Computed values

Y3Mg3Ag2Au [P-62m] / r²SCAN / small-sphere absorption in water over the 400–700 nm range 26 μm²/μm³ / small-sphere absorption in water over the 700–1350 nm range 5.6 μm²/μm³
Magnéli phase V6O11, (103) surface / r2SCAN+rVV10 / E_surf 1.16 J/m2
Cs2 F1 H2 [C2/m, no. 12] / r2SCAN+rVV10 / conduction-band density-of-states effective mass 0.60 m0 / N_c at 300 K 1.2e+19 cm⁻³ / energy of the next conduction band above the lowest one 1.23 eV / hole effective mass 3.4 m0 / density of states effective mass of holes 5.6 m0 / effective DOS N_v (T = 300 K) 3.3e+20 cm⁻³
ordered CaSe0.25S0.75 [P4/mmm, no. 123] / r2SCAN shifted to the HSE06 gap / n(0) 2.16 / electronic dielectric constant 4.66 / refractive index at 589 nm 2.25 / birefringence in the long-wavelength limit 0.001 / Δn(589 nm) 0.002 / Abbe no. 18
Co1 Ir4 Si3 Y2 [P-4m2, no. 115] / r²SCAN / Fermi-level DOS including spin-orbit effects 0.48 per eV per atom / binding energy per atom relative to free atoms (SOC included) 6.22 eV/atom
Nb5Rh6Sn [Cmmm] / r²SCAN / principal EFG component V_zz at the Sn site 6.67 ×10²¹ V/m² / asymmetry parameter η of the Sn EFG tensor 0.23
C8H14N4NiO8 [C2/c, no. 15] / HSE / calculated smallest direct band-gap energy E_g,dir 4.73 eV
rock-salt stannous telluride, uniaxial strain ∥ [110]: +3% / LDA / energy relative to the unstrained structure 5.187 meV per atom / tension-positive uniaxial stress 1.824 GPa
Be4 Pd1 Pt1 [F222, no. 22], spin-orbit: if heavy / the Boltzmann equation for a metal (on r2SCAN's electron-phonon coupling, with PBEsol's spin-orbit correction) / phonon contribution to the electrical resistivity at 300 K 16.12 μΩ-cm / phonon-limited resistivity at 300 K along the most conductive direction (r2SCAN, with any spin-orbit correction) 13.02 μΩ-cm / ratio of worst-direction to best-direction resistivity in r2SCAN, after any SOC correction 2.03 / electronic mean free path ℓ at T = 300 K from r²SCAN, with any spin–orbit coupling correction included 12.9 nm / electron Drude lifetime τ_D at T = 300 K from r2SCAN, with spin–orbit correction if any 15.9 fs / r2SCAN square-wire resistivity ρ (w = 8 nm, T = 300 K, any SOC correction included) 26.4 μΩ-cm
C4H6N2O [Fdd2, no. 43] / r2SCAN+rVV10 / E_f -0.22 eV/atom
Ba1 Np3 O12 Tl2 [C2/m, no. 12] / r2SCAN+U / net spin moment μ_S from a spin-orbit calculation 0.94 μB per formula unit
disodium ditungstate (Na2W2O7) [Cmc21, no. 36] / r²SCAN / Frohlich constant for electrons 5.03 / binding energy of the electron polaron 335 meV / effective longitudinal optical phonon frequency 65 meV
Ca3 Si4 Zn4 [Immm, no. 71] / r²SCAN / 3d-projected local density of states at the Fermi level per eV per calcium atom 0.33 / 3d-projected local density of states at the Fermi level per eV per zinc atom 0.009 / 3p-projected local density of states at the Fermi level per eV per silicon atom 0.21
B2 Ca1 O6 Zn2 [P-3, no. 147] / r2SCAN+rVV10 / per-atom electron population of the occupied Zn(3d) states 9.9 / barycentre of the filled part of the Zn 3d band referenced to the valence band edge E_v -4.57 eV / per-atom electron population of the occupied B(2p) states 1.1 / barycentre of the filled part of the B 2p band referenced to the valence band edge E_v -4.39 eV / per-atom electron population of the occupied O(2p) states 5.1 / barycentre of the filled part of the O 2p band referenced to the valence band edge E_v -2.64 eV
K2 S6 Te1 Y2 [C2/m, no. 12] / HSE / calculated smallest direct band-gap energy E_g,dir 3.10 eV / calculated electronic band gap E_g with SOC included 2.86 eV / calculated direct gap E_g,dir with spin-orbit coupling included 2.86 eV
Co1 Nb1 V1 [Amm2, no. 38] / r²SCAN / mean net atomic charge of Nb from Bader analysis 0.66 e / mean net atomic charge of V from Bader analysis 0.26 e / mean net atomic charge of Co from Bader analysis -0.92 e